Calculated properties

| crystal | symmetry | theory | result |
|---|---|---|---|
| orthorhombic LaLuSeS₂ | Pnma, No. 62 | DFT-r2SCAN | conventional cell volume 1000 Å³; number of atoms in the cell 40 |
| CaZn2As2 | P4/nmm | DFT-PBEsol | unit cell volume (Z = 2) 199.7 Å³ |
| wurtzite gallium arsenide | P6₃mc, No. 186 | PET-OMat-S (machine-learned potential) | conventional cell volume 95.26 Å³; number of formula units Z 2 |
| tetragonal Tl₃Bi₂O₄Cl₃ | P4/mmm, No. 123 | r2SCAN+rVV10 | unit cell volume (12 atoms) 242.0 Å³ |
| cubic Bi₃In₅Se₁₂ | Ia-3d, No. 230 | HSEsol | volume of the unit cell (Z = 8) 4365 Å³ |
| triclinic BaCuO₄ | P-1, No. 2 | DFT-r2SCAN | volume of the unit cell 171.5 Å³; number of atoms in the cell 12 |
| Ba3CrSb2O9 | P-3m1 | r2SCAN+U | volume of the conventional unit cell (15 atoms) 206.8 Å³ |
| tetragonal RbOsO₄ | I4₁/amd, No. 141 | DFT-r2SCAN | unit cell volume (24 atoms) 467.5 Å³ |
| MgAgSb | F-43m | r2SCAN-L | unit cell volume 278.5 Å³; number of formula units Z 4 |
| monoclinic Hf₄AgZnAl₆ | C2/m, No. 12 | DFT-PBEsol | unit cell volume (24 atoms) 405.9 Å³ |
| CsRbSe2 | Pmc21 | DFT-r2SCAN | conventional cell volume 291.8 Å³; number of formula units Z 2 |
| trigonal TiMo₃Al₂C₂ | P3m1, No. 156 | MACE-MPA-0 (machine-learned potential) | unit-cell volume (8 atoms) 106.5 Å³; volume per atom 13.31 Å³ |
| tetragonal CaAg₈Zn₄ | I4/mmm, No. 139 | DFT-r2SCAN | volume of the unit cell 452.7 Å³; number of formula units Z 2 |
| orthorhombic TiMoPt₄ | Pmmm, No. 47 | MACE-MPA-0 (machine-learned potential) | unit-cell volume 93.22 Å³; number of atoms in the cell 6 |
| cubic Co₁₁Pb₄Si | Pm-3m, No. 221 | DFT (LDA) | unit cell volume (Z = 1) 205.5 Å³ |
| rhombohedral Sc₆CSb | R-3, No. 148 | HISS | unit cell volume (hexagonal axes) 515.4 Å³; number of atoms in the cell 24 |